First-principles data

Calculations on Cr2Ir (Cmcm) with DFT-HSE06 yield a volume of the unit cell of 148.4 Å³, a number of formula units Z of 4 and a volume per atom of 12.37 Å³. With PET-OMAD-S+D3(BJ) (machine-learned potential), we obtain for Cs₅AgSeS₂ (Cm) a volume of the unit cell of 657.7 Å³, a number of atoms in the cell of 18 and a volume per atom of 36.54 Å³. With DFT-r2SCAN, we obtain for LaLuSe₃ (Cmcm) a unit cell volume (20 atoms) of 536.8 Å³. With HISS, we obtain for ZrPtAg (I4mm) a unit cell volume (6 atoms) of 107.9 Å³. With AM05, we obtain for HfS2 (Pca21) a conventional cell volume of 228.8 Å³ and a number of formula units Z of 4. With r²SCAN+rVV10, we obtain for Pd₃AuNb₂Te₁₂ (C2/m) a unit cell volume of 967.0 Å³ and a number of atoms in the cell of 36. Calculations on BaSr₃Cu₄Sb₄ (C2/m) with PET-OMat-S (machine-learned potential) yield a cell volume of 653.9 Å³, a number of formula units Z of 2 and a volume per atom of 27.25 Å³. With SevenNet-0 (machine-learned potential), we obtain for In₃GaAlP₅ (R3m) a unit-cell volume (hexagonal axes) of 723.4 Å³, a number of formula units Z of 3 and a volume per atom of 24.11 Å³.